Simulation summary

- ordered PbS0.2Se0.8 [I4/m, no. 87]: PBEsol atomic volume 27.8 Å^3/atom
- V5Ir [Cmmm]: r2SCAN total magnetic moment per atom 0.00 μB/atom